Computed values

compound  space group  functional  static dielectric constant  experiment
rhombohedral Ga3YN4  R3m  DFT-PBEsol  12.9  -
monoclinic Li2PbO3  C2/c  DFT (r2SCAN)  39.0  -
rhombohedral Sc4In2AlN7  R3m  DFT-PBEsol  41.3  -
rhombohedral ordered Sc0.625In0.375N  R-3m  DFT-PBEsol  44.4  -
scheelite LaNbO4  -  DFT (r2SCAN)  16.8  LaNbO4 (C2/c): static permittivity 19.3 (ceramic, microwave frequency)
rhombohedral KHI2  R-3m  r2SCANh  14.0  -
tetragonal ordered Mg0.25Hg0.25Cd0.5Se  I-42m  HSEsol  10.2  -
hexagonal NaBaPdH3  P6_3/mmc  DFT (r2SCAN)  14.2  -